DFT results

Task: estimate the TM result for WCu3 in Immm.
Answer: formation energy 0.4 eV/atom

Task: estimate the r²SCAN+rVV10 and r²SCAN result for ordered In0.5Al0.5Sb in I-42d.
Answer: largest shear thickness coupling k2 0.2 %, largest clamped film e31f 0.10 C/m² and largest harvesting figure 0.1 GPa